## Ta6O in C2/m
r²SCAN results
volume of the unit cell (14 atoms): 227.8 Å³